Crystal & Symmetry & System & Method & Remark & Result \\
\hline
Ba2Pd2Sb & C2/c & - & r2SCAN+rVV10 & - & interband ε2 (3 eV) 10; interband ε2 (5 eV) 6.5 \\
rhombohedral CuBe₃AlO₅ & No. 160 & - & r2SCAN, harmonic & - & lowest optical phonon at Γ (negative if imaginary) by r2SCAN 117 cm⁻¹; highest phonon at Γ without the LO shift by r2SCAN 1033 cm⁻¹; lowest phonon among the waves that double the cell (negative if imaginary) by r2SCAN 55 cm⁻¹; most imaginary phonon (negative, or 0 if there is none) by r2SCAN 0 cm⁻¹; top of the phonon spectrum by r2SCAN 1069 cm⁻¹; mean phonon frequency by r2SCAN 541 cm⁻¹ \\
hexagonal KMo₃Se₃ & No. 176 & - & r2SCAN & - & mean Bader charge (K) 0.84 e; mean Bader charge (Mo) 0.65 e; mean Bader charge (Se) -0.92 e \\
Co2UN2 & I41/amd & - & r2SCAN & the magnetic order is undecided & net magnetic moment 0.4 μB/atom \\
In(101) on Ag₃AsSe₃(112̄0) & - & - & r2SCAN+rVV10 with HSE06 band edges & this method failed a lab check: a barrier's change between two metals on one substrate & electron barrier 1.12 eV; hole barrier 0.231 eV \\
tetragonal Al₂Se₂Te & No. 109 & -3% strain applied along the [100] axis & HSE06 & - & calculated smallest direct gap 3.295 eV \\
cubic NbGe & No. 198 & - & PBEsol & - & shear modulus 85 GPa; Young's modulus 220 GPa \\
orthorhombic ScPdSi₂ & No. 63 & - & r2SCAN & - & reflectance (450 nm) 49 %; reflectance (550 nm) 49 %; reflectance (633 nm) 52 %; reflectance (650 nm) 53 % \\
CoMn2TiO6 & R3 & - & r2SCAN+U shifted to the HSE06 gap & - & refractive index at 589 nm (across c) 3.21; refractive index at 589 nm (along c) 3.09 \\
Bi₂Se₃O₁₀(111̄)/Te(101̄0) interface & - & - & r2SCAN+rVV10 & - & work of separation 0.22 J/m²; shortest distance across 2.94 Å; interface dipole 0.24 eV \\
hexagonal Sc₅MgGa₃ & No. 193 & - & r2SCAN & - & field gradient Vzz (Mg) -0.66 ×10²¹ V/m²; field gradient's asymmetry (Mg) 0.14; quadrupole coupling size (Mg) 3.20 MHz; highest NQR line (Mg) 0.956 MHz; field gradient Vzz (Ga) -3.76 ×10²¹ V/m²; field gradient's asymmetry (Ga) 0.29 \\
Mg2FeIrO6 & R3 & - & HSE06 & - & calculated least direct gap 1.38 eV \\
tetragonal HfPdZn₄ & No. 123 & - & N12 & - & density of states within about 0.2 eV of the Fermi level 0.458 states/eV per atom \\
Er3Cu4Ge4 & Immm & - & r2SCAN & - & permittivity at 633 nm (ε1) 6.4; permittivity at 633 nm (ε2) 18 \\
monoclinic Ga₂SnI₈ & No. 12 & - & r2SCAN+rVV10 & - & field gradient Vzz (Ga) -2.85 ×10²¹ V/m²; field gradient's asymmetry (Ga) 0.03; quadrupole coupling size (Ga) 11.8 MHz; highest NQR line (Ga) 5.90 MHz; field gradient Vzz (Sn) -1.74 ×10²¹ V/m²; field gradient's asymmetry (Sn) 0.59 \\
Zr2Ag3Au2 & Cmmm & - & r2SCAN & - & absorption of a small sphere in water (400 to 700 nm) 20 μm²/μm³; absorption of a small sphere in water (700 to 1350 nm) 4.5 μm²/μm³ \\